First-principles data

- As2Ga3P [I-4m2]: r²SCAN cell volume V 262.8 Å³, number of formula units Z 2, volume per atom 21.90 Å³
- TaTe4 [P4/mcc]: PBE cell volume V (Z = 2) 305.0 Å³, volume per atom 30.50 Å³
- CsGaSe2-mC16 [C2/c]: r2SCAN+rVV10 cell volume V 532.2 Å³, number of atoms in the cell 16
- HfO8Ti3 [C222]: WC cell volume V 288.0 Å³, number of atoms in the cell 24
- GeIr2Si3Ti4 [Immm]: PBEsol cell volume V 583.9 Å³, number of formula units Z 4, volume per atom 14.60 Å³
- AlCuInLiSe4 [I-4]: PET-OMat-S (machine-learned potential) cell volume V 389.1 Å³, number of formula units Z 2
- titanium(IV) oxide [P1]: PET-MAD-S 1.6 (machine-learned potential) cell volume V 302.5 Å³, number of atoms in the cell 12, volume per atom 25.21 Å³
- LaS6SbTi [P2_1/m]: r2SCAN+rVV10 cell volume V 430.6 Å³, number of atoms in the cell 18
- B12C2Li [Pm]: r²SCAN cell volume V (15 atoms) 116.1 Å³
- PdSeTe [P2_1/c]: PBEsol (remark: doubtful: this method may have relaxed the cell to another structure than the given one) cell volume V (12 atoms) 265.0 Å³, volume per atom 22.09 Å³
- SeTe3Zn4 [P3m1]: RPBE cell volume V 243.8 Å³, number of formula units Z 1
- CoNiPd2 [P4/mmm]: SevenNet-l3i5 (machine-learned potential) cell volume V 53.74 Å³, number of atoms in the cell 4, volume per atom 13.43 Å³
- AgFeSe2 [Pmc2_1]: r²SCAN cell volume V 192.1 Å³, number of atoms in the cell 8
- Ba5Se4Te [Immm]: r²SCAN cell volume V (20 atoms) 763.4 Å³
- CaEuH2I2 [P4mm]: r2SCAN+rVV10 cell volume V 145.1 Å³, number of formula units Z 1
- Ca2Ir [C2/m]: r²SCAN cell volume V (12 atoms) 310.2 Å³, volume per atom 25.85 Å³
- Bi2S5Sn2 [Cm]: SevenNet-l3i5 (machine-learned potential) cell volume V 499.5 Å³, number of atoms in the cell 18, volume per atom 27.75 Å³
- La3OSi2 [C2/c]: r²SCAN cell volume V (Z = 4) 607.2 Å³
- IrMnO6Sr3 [R-3c]: PBE+U cell volume V (hexagonal axes) 934.6 Å³, number of formula units Z 6, volume per atom 14.16 Å³
- AlMnSe5Sr2 [Cmc2_1]: r2SCAN+rVV10 cell volume V (36 atoms) 897.8 Å³
- breithauptite (nickel monoantimonide) [P6_3/mmc]: PET-OMat-S (machine-learned potential) cell volume V 69.93 Å³, number of formula units Z 2
- BaSrZrGeO6 [F-43m]: MACE-MPA-0 (machine-learned potential) cell volume V 532.2 Å³, number of formula units Z 4
- Ge3Sn [P-4m2]: PBEsol+SOC cell volume V 103.8 Å³, number of atoms in the cell 4
- K6Te4Zn [P6_3mc]: r²SCAN cell volume V (22 atoms) 862.3 Å³
- GaNi3 [I4/mmm]: r2SCAN+rVV10 cell volume V 87.56 Å³, number of formula units Z 2
- AuHf2 [I4/mmm]: r²SCAN cell volume V (6 atoms) 121.8 Å³
- zinc-blende gallium monoarsenide: PBEsol cell volume V (Z = 4) 184.3 Å³
- half-Heusler FeSbTa [F-43m]: PBE cell volume V (12 atoms) 211.1 Å³, volume per atom 17.59 Å³
- LaPtGa2Al4 [P4/mmm]: r²SCAN cell volume V 151.1 Å³, number of formula units Z 1
- B2SrTe4 [I422]: PBEsol cell volume V 382.4 Å³, number of atoms in the cell 14
- fcc metallic silver: optB86b-vdW cell volume V (4 atoms) 68.45 Å³
- zinc-blende GeSi: r²SCAN cell volume V 171.7 Å³, number of formula units Z 4